Simulation summary

With HSE06, we obtain for monoclinic SrBaSiSe4 [P21/m, no. 11] a computed Eg of 3.08 eV.

Calculations on In2Al [C2/m] with SOGGA11 yield a computed Eg of 0.00 eV.

Calculations on tetragonal CuKC2 [P42/mmc, no. 131] with HSE06 yield a computed Eg of 3.09 eV.

With DD-r²SCANH, we obtain for La4PtO8 [Cmmm] a computed Eg of 3.86 eV.

Calculations on monoclinic Cu2MgCa2 [C2/c, no. 15] with r2SCAN yield a computed Eg of 0.00 eV.

Calculations on a random solid solution of CdxMg1−xCN2 (x = 0.1) [R-3m, no. 166] with HSE06 yield a computed Eg of 4.75 eV.

Calculations on a monoclinic AlIn4P2Sb3(100) slab [C2, no. 5] (slab thickness = 19.5 Å) with HSE12s+SOC yield a computed Eg of 1.22 eV.

With HSE06, we obtain for monoclinic AcCeRb2S4 [P2/m, no. 10] a computed Eg of 3.19 eV.

With HSE06, we obtain for LiScHfS4 [Imma] a computed Eg of 2.14 eV.

With r²SCAN+rVV10, we obtain for NiPtAl2 [P4/mmm] (-1.6% uniaxial strain along [001]) a computed Eg of 0.00 eV.

With DD-r²SCANH, we obtain for monoclinic CuMgRbSe2 [P2/c, no. 13] (cell parameters taken from KMgCuSe2) a computed Eg of 4.10 eV.

Calculations on Y3NiZn2Al3 [P-62m] with HSE06 yield a computed Eg of 0.00 eV.